formula & symmetry & functional & result \\
\hline
Fe6Pt5Ni & Immm & DFT-PBEsol & net moment 19.15 μB/formula unit \\
LiMo$_{3}$O$_{8}$Sc & P3m1, No. 156 & r2SCAN+U & total magnetic moment 0.00 μB/formula unit \\
AgCs$_{3}$La$_{4}$Te$_{8}$ & R3m, No. 160 & DFT-r2SCAN & total magnetization per formula unit 0.00 Bohr magnetons \\
Br$_{6}$OsTl$_{2}$ & I4/m, No. 87 & DFT-r2SCAN & total magnetization per formula unit 0.00 Bohr magnetons \\